1. CaMgIr (P6̄2m): r2SCAN conventional cell volume (9 atoms) 185.3 Å³
2. Ta₂Nb₃Au (Cmmm): r2SCAN+rVV10 conventional cell volume (Z = 2) 211.4 Å³
3. PbSn₄Te₅ (I4/mmm): LDA volume of the conventional unit cell (Z = 2) 624.8 Å³, volume per atom 31.24 Å³
4. ZrSi (Cmmm): PET-OMat-S (machine-learned potential) cell volume V 72.78 Å³, number of atoms in the cell 4
5. BaPbHf2O6 (Amm2): MACE-MPA-0+D3(BJ) (machine-learned potential) unit cell volume (20 atoms) 290.3 Å³
6. rock-salt GeS (Fm-3m): SCAN conventional cell volume 156.2 Å³, number of atoms in the cell 8
7. Ir₄Pt₄Cu₃Ni₃ (P1): PBEsol conventional cell volume (Z = 1) 183.6 Å³, volume per atom 13.12 Å³
8. Mn15FeO32(NO2) (P1): r2SCAN+U cell volume 548.8 Å³, number of formula units Z 1
9. KHg₂ (Imma): PET-MAD-S 1.6 (machine-learned potential) volume of the unit cell (Z = 4) 380.2 Å³, volume per atom 31.69 Å³
10. Ag₂MgSnS₃Se (Cm): PBEsol volume of the unit cell (Z = 2) 384.6 Å³
11. Ti₂Ta₅ (R3̄m): PBEsol unit cell volume (hexagonal axes, Z = 3) 363.8 Å³
12. CoPtCu5 (Cm): EAM (force field) volume of the unit cell (Z = 2) 163.9 Å³